At the r²SCAN+rVV10 level, amorphous Al–Na–Si–O (18.3 at.% Al, 12.3 at.% Na, 11.9 at.% Si and 57.4 at.% O) (remark: a learned potential made the glass) shows an optical relative permittivity ε<sub>opt</sub> of 2.35 and a total static dielectric constant of 6.91. At the r²SCAN+rVV10 level, amorphous Al–Zr–Hf–O (21.4 at.% Al, 12.9 at.% Zr, 2.6 at.% Hf and 63.1 at.% O) (remark: a learned potential made the glass) shows an optical relative permittivity ε<sub>opt</sub> of 3.72 and a total static dielectric constant of 15.2.